Simulation summary

At the r2SCAN with HSE06 band edges level, substitutional gallium on the lithium site (GaLi) in ferroelectric LiNbO3 (R3c) (remark: further charges may be stable) shows an unpaired-electron count n_unp at a net charge of +2 of 0.00 and an unpaired-electron count n_unp at a net charge of +1 of 1.
According to r2SCAN with HSE06 band edges, an yttrium vacancy (VY) in cubic Y2O3 (Wyckoff site 8a, x = 0, y = 0, z = 0) has an unpaired-electron count n_unp at a net charge of -2 of 1 and an unpaired-electron count n_unp at a net charge of -3 of 0.00.